| compound | space group | system | method | remark | result |
|---|---|---|---|---|---|
| Hf6N5 | C2/m | - | r²SCAN | - | heat of formation -1.7 eV/atom |
| B3Al4As6Sb | Imm2 | - | PET-MAD-S 1.6 (machine-learned potential) | - | volume 19 Å³ per atom |
| TaNbMo8 | Cmmm | +2% biaxial strain in the (001) plane | MACE-MPA-0 (machine-learned potential) | - | volume 16 Å³ per atom |
| NiRhPdSn | I-4m2 | - | r²SCAN | - | calculated band gap 0.0 eV |
| Pt5Cu2Sn | Pbam | - | r²SCAN | - | average atomic basin volume of platinum from Bader analysis 17.1 Å3; average atomic basin volume of copper from Bader analysis 10.4 Å3; average atomic basin volume of tin from Bader analysis 13.6 Å3 |
| SrGeSe2 | C2/c | - | r2SCAN+rVV10 | - | mean net atomic charge of Sr from Bader analysis 1.50 e; mean net atomic charge of Ge from Bader analysis 0.70 e; mean net atomic charge of Se from Bader analysis -1.10 e |
| PtSnO4 | P2/c | - | HSE06 | - | κL along a at 300 K (HSE06, BTE) 32.63 W m⁻¹ K⁻¹; phononic thermal conductivity κph parallel to the crystallographic b axis at 300 K from the BTE at the HSE06 level 37.06 W m⁻¹ K⁻¹; κL,c (300 K, BTE, HSE06) 50.27 W m⁻¹ K⁻¹; HSE06 BTE mean free path Λ50 at 50% thermal conductivity accumulation at 300 K 150.5 nm; κL,avg (300 K, isotopically pure, BTE, HSE06) 40.97 W m⁻¹ K⁻¹; relative contribution of four-phonon processes to the scattering of heat-carrying modes at 300 K, from the Boltzmann transport equation with HSE06 2.1 % |
| BaTa2O6 | P-31m | - | r²SCAN | - | in-plane electron effective mass m*ab 4.2 m0; electron mass parallel to the c-axis 11 m0 |
| Zr2TiNi3PdAs4 | Pm | - | r²SCAN | - | elastic stiffness constant C46 -2.3 GPa |
| KPu2SnCl8 | P2/m | - | r2SCAN+U | - | principal EFG component Vzz at the K site -0.61 ×10²¹ V/m²; K quadrupolar asymmetry parameter ηQ 0.85; size of the K NMR quadrupolar coupling CQ 0.895 MHz; highest K NQR frequency 0.499 MHz; principal EFG component Vzz at the Sn site 6.19 ×10²¹ V/m²; Sn quadrupolar asymmetry parameter ηQ 0.01 |
| MgCu2-type CeNi2 | - | - | r²SCAN | - | imaginary part of the dielectric constant due to interband transitions at 0.5 eV 68; imaginary part of the dielectric constant due to interband transitions at 0.75 eV 82; imaginary part of the dielectric constant due to interband transitions at 1 eV 76; imaginary part of the dielectric constant due to interband transitions at 1.25 eV 35; imaginary part of the dielectric constant due to interband transitions at 1.5 eV 31; imaginary part of the dielectric constant due to interband transitions at 2 eV 38 |
| TlCuZrSe2S | Cmcm | - | r²SCAN | - | elastic shear modulus 27.8 GPa; modulus of elasticity 69.0 GPa; Poisson's ratio σ 0.24; density 6.60 g/cm3; bulk modulus 41.5 GPa; AU 0.93 |
| Sc2Zn3Ga | Pmm2 | - | r²SCAN | metallic, and in good metals electrons carry most of the heat | ratio of bulk to shear moduli (K/G) 1.37; longitudinal wave speed cL 5.52 km s⁻¹; transverse sound velocity 3.35 km s⁻¹; mean sound velocity vm 3.70 km s⁻¹; Debye temp. 427 K; minimum lattice contribution to the thermal conductivity 1.0 W m⁻¹ K⁻¹ |
| Ta2O5 | Pmmn | +1.5% uniaxial strain parallel to [010] | r²SCAN | without LO-TO splitting | highest Γ-point phonon frequency 982 cm-1 |
| CsRhP2S7 | C2 | - | r2SCAN+rVV10 | - | first-neighbor distance r(P–S) 2.01 Å; first-neighbor distance r(Rh–S) 2.38 Å; first-neighbor distance r(Cs–S) 3.51 Å |
| Fr4ZrSe4 | I-42m | - | HSE06 | - | calculated lowest direct bandgap 3.24 eV; calculated band-gap energy (incl. SOC) 3.10 eV; calculated minimum direct band gap with spin-orbit coupling 3.22 eV |
| LiLaNp2O8 | Cmmm | - | r2SCAN+U | - | total magnetic moment per atom 0.0 μB per atom |
| ReB4 | P6_3/mmc | - | revPBE+D3 | - | G_iso 244 GPa; polycrystalline Young's modulus E 588 GPa; polycrystalline Poisson's ratio ν 0.203; C11 613 GPa; C12 136 GPa; C13 122 GPa |
| Zn6SSeTe4 | P3m1 | - | PBEsol | - | volume 25 Å³ per atom |
| Ba2LaAg5Se6 | C2/m | - | r²SCAN | - | non-SOC r2SCAN band gap 1.53 eV |
| Sc2TiN3(001) slab | I4/mmm | - | r²SCAN | - | adsorption energy of intact NH3 (r²SCAN) -0.56 eV |
| CaLaCuSe2S | Cmcm | electrons | r2SCAN+SOC | - | thermopower S with 1e+18 carriers/cm³ at 600 K -566 μV K⁻¹; thermopower S with 1e+19 carriers/cm³ at 600 K -368 μV K⁻¹; thermopower S with 1e+20 carriers/cm³ at 600 K -180 μV K⁻¹; thermopower S with 1e+21 carriers/cm³ at 600 K -50 μV K⁻¹ |
| Ni2S3 | R-3c | - | HSE06 | - | calculated band gap 0.0 eV |
| CrO(SeO4) | P-1 | - | r2SCAN and PBEsol+U | - | strongest IR peak position 647 cm-1; IR intensity of the most intense mode 1874 km/mol; sum of infrared (IR) band intensities 7272 km/mol; highest polar LO phonon frequency 937 cm-1 |
| Sr2PdGa3 | Pmm2 | - | r²SCAN | - | heat of formation -0.6 eV/atom |
| Li2SrGeS4 | I-42m | Sr 3d core electrons, reference: strontium, in space group 225 | r²SCAN | - | electron binding energy with the valence band edge Ev taken as zero 132.90 eV; core-level shift -1.30 eV; initial-state BE shift -2.71 eV; final-state relaxation component of ΔBE 1.40 eV |
| Sr5Ca3Te8 | R-3m | - | r2SCAN+rVV10 and r2SCAN | - | strongest IR peak position 146 cm-1; IR intensity of the most intense mode 963 km/mol; sum of infrared (IR) band intensities 3173 km/mol; highest polar LO phonon frequency 206 cm-1 |
| Ca2NiAu | Amm2 | - | r²SCAN | - | heat of formation -0.4 eV/atom |
| Na3MoO3N | Pmn21 | - | r²SCAN | - | largest component of the Pockels tensor 3.39 pm/V; largest EO figure of merit n³r 17.3 pm/V; maximum electro-optic figure of merit n³r/ε (ε along the field) 3.08 pm/V |
| C12H12N10O10S2Zn | P-1 | - | r2SCAN+rVV10 | - | first-neighbor distance r(C–H) 1.08 Å; first-neighbor distance r(O–N) 1.24 Å; first-neighbor distance r(C–N) 1.31 Å; first-neighbor distance r(O–S) 1.42 Å; first-neighbor distance r(Zn–N) 2.11 Å |
| Ca3ScZn4 | P4/mmm | - | r²SCAN | - | density of states at the Fermi energy 0.60 per eV per atom |
| Rb2PdH6 | Fm-3m | +1% (001) biaxial strain, out-of-plane dimension fixed | HSE06 | - | calculated lowest direct bandgap 4.552 eV; strain energy 0.357 meV atom⁻¹; mean biaxial stress (tension positive) 0.320 GPa |